crystal; symmetry; system; method; result
C10H12BN3O2; Pc; -; r2SCAN+rVV10; "closest H–O contact distance 0.98 angstrom; closest H–N contact distance 1.03 angstrom; closest C–H contact distance 1.08 angstrom; closest C–O contact distance 1.23 angstrom; closest C–N contact distance 1.30 angstrom; dNN(C–C) 1.39 angstrom"
cubic La3RuBr3 (lanthanum ruthenium bromide); I4132, #214; -; r2SCAN+rVV10; "L* (CIELAB colour) 64; redness (a*) -6; b* 5; chroma (C*ab) 8"
monoclinic Ca3RhSn3 intermetallic; C2/m, #12; -; r2SCAN meta-GGA; electronic DOS at the Fermi energy 0.45 per eV per atom
orthorhombic YAuOS; Cmme, #67; +2% biaxial strain in the (001) plane; GW (G0W0 from r2SCAN); calculated Eg (direct) 1.039 eV
tetragonal Tb5Au2Sb (terbium gold antimonide); I4/mcm, #140; -; r2SCAN meta-GGA; incompressibility 70 GPa
tetragonal Ga2Se2Te; I41md, #109; zirconium at the gallium position (Zr(Ga)), 1 in 12; r2SCAN meta-GGA; "calculated widest DOS gap near the Fermi level EF 1.487 eV; calculated highest occupied to lowest unoccupied eigenvalue gap 0.000 eV"
MgSiS3; P21/m; -; r2SCAN+rVV10; calculated bandgap 2.40 eV
CaLa2FeO6; P-1; -; r2SCAN+U; "La quadrupolar coupling constant CQ (absolute value) 60.6 MHz; position of the highest-frequency peak in the lanthanum NQR spectrum 13.0 MHz; electric field gradient (EFG) Vzz at iron nuclei 16.4 ×10²¹ V/m²; Fe-site field-gradient asymmetry parameter 0.64"